Cu3ZrSi2 (C2/m) by r²SCAN => elastic stiffness C44 73.0 GPa, elastic stiffness C55 85.0 GPa, elastic stiffness C66 90.0 GPa, elastic stiffness C15 -30.6 GPa, elastic stiffness C25 8.8 GPa, elastic stiffness C35 13.3 GPa
boron arsenide (F-43m), interstitial chlorine (Cl_i) diffusion, zinc-blende, charge state -1 by HSE06 => 3D migration energy barrier Em 1.72 eV
NdTlTe2 (R-3m) by HSE06 (remark: 4f levels left out) => calculated energy gap 0.96 eV
LaCuO3(01-12)/Mg3Sb2(0001) by r²SCAN+rVV10 (remark: this method failed a lab check: work of separation) => interface separation energy 4.33 J/m^2
Hf2Ce2O5Se2 (I4/mmm) by r²SCAN => effective mass of electrons 1.30 m_e
La2PbCaO6 (R3) by r²SCAN => E(VB) − E(VB−1) 0.08 eV
hexagonal Si3N4(0001)/hexagonal ZnS(0001)A [4H polytype] interface by r²SCAN+rVV10 with HSE06 band edges => conduction band step from ZnS to Si3N4 3.53 eV
Ag2CuPt (Pmm2) by r²SCAN => NN Pt–Cu separation 2.65 angstrom, NN Pt–Ag separation 2.72 angstrom, NN Cu–Ag separation 2.77 angstrom
C7H4Cl4FGaO (P21/m) by r²SCAN+rVV10 => NN H–C separation 1.08 angstrom, NN C–O separation 1.24 angstrom, NN C–F separation 1.33 angstrom, nearest-neighbour C–C distance 1.38 angstrom, NN C–Cl separation 1.73 angstrom, NN Ga–O separation 1.96 angstrom
SrSi contact to β-Ga2O3(010) by r²SCAN => specific interfacial energy -0.92 J/m^2
TcYbSi2O7 (C2) by r²SCAN => 5d-projected electron count per Yb site in the occupied bands 0.9, centroid of the occupied Yb 5d PDOS (E_VBM = 0) -6.10 eV, 4f-projected electron count per Yb site in the occupied bands 13.5, centroid of the occupied Yb 4f PDOS (E_VBM = 0) -0.93 eV, 4d-projected electron count per Tc site in the occupied bands 5.0, centroid of the occupied Tc 4d PDOS (E_VBM = 0) -3.89 eV
Na2N2O3 (P-1) by r²SCAN+rVV10 => total magnetic moment per atom 0.00 Bohr magnetons per atom
PuAgSe2 (P-421m) by HSE06 => calculated energy gap 1.63 eV
K4SrU3O12 (Im-3m), (100) surface, ending in half a plane of K4O2 over O, from the bulk band edges by HSE06 => conduction band minimum below the vacuum level 1.01 eV
BaVO6P(100) surface (P21/c) by r²SCAN => surface energy 0.55 J/m^2
P6/mmm NbAu2(11-20) on P42/nmc ZrO2(001) by r²SCAN+rVV10 (remark: this method failed a lab check: work of separation) => interface separation energy 1.85 J/m^2